Calculated properties

compound  space group  system  method  result
Cu<sub>2</sub>Sr<sub>3</sub>O<sub>6</sub>  I4/mmm  -  DFT-r2SCAN  ΔH<sub>f</sub> -1.98 eV per atom
Co<sub>4</sub>FeMn<sub>3</sub>  P4/mmm  neutral Mn on the Fe site, 32 atoms per supercell  DFT-r2SCAN  average outward displacement of the defect's nearest neighbors 0.022 Å; largest displacement of a host atom 0.022 Å
Ba<sub>2</sub>SeCl<sub>2</sub>  P-3m1  -  r2SCAN+rVV10  basal-plane hole effective mass 5.1 mₑ; hole effective mass along [001] 13 mₑ
Fe5Ti3O12  P1  -  DFT-HSE06  computed E<sub>g</sub>^dir 1.60 eV